crystal & space group & functional & D(E_F) [per eV per atom] \\
\hline
hexagonal Bi2FeHf6 & P-62m, no. 189 & r2SCAN & 0.59 \\